First-principles data

At the r²SCAN+rVV10 level, BaHoCuTe₃ in Cmcm, orthorhombic shows a valence-band separation Ev1 − Ev2 of 0.01 eV. According to r²SCAN+rVV10, Cs₃Sn₂I₂Cl₅ in I4/mmm, tetragonal has a valence-band separation Ev1 − Ev2 of 0.41 eV. According to DFT-r2SCAN, CsVO₂(SeO₃) in P2₁, monoclinic has a valence-band separation Ev1 − Ev2 of 0.00 eV. According to r²SCAN+rVV10, Fr₂NaLuBr₆ in Fm-3m, cubic has a valence-band separation Ev1 − Ev2 of 0.00 eV. According to r²SCAN+rVV10, Cs₂LiScBr₆ in R-3m, rhombohedral has a valence-band separation Ev1 − Ev2 of 0.01 eV. According to DFT-r2SCAN, Na₃RuH₇ in P4₂/mnm, tetragonal has a valence-band separation Ev1 − Ev2 of 0.00 eV. At the DFT-r2SCAN level, Li₂Mg₂US₆ in C2/m, monoclinic shows a valence-band separation Ev1 − Ev2 of 0.34 eV. According to r²SCAN+rVV10, CsMgRhCl₆ in P312, trigonal has a valence-band separation Ev1 − Ev2 of 0.02 eV.